{"formula": "half-Heusler HfPtGe", "sg": "F-43m", "case": "+2.4% biaxial strain in the (111) plane", "xc": "r²SCAN", "lattice parameter a [angstrom]": 6.191, "mass per unit volume [g/cm^3]": 12.51, "mean nearest-neighbour (NN) spacing [angstrom]": 2.630, "minimum distance from Ge to its nearest neighbors [angstrom]": 2.622, "maximum first-shell bond length around germanium [angstrom]": 2.700, "(111) out-of-plane strain [%]": -1.754}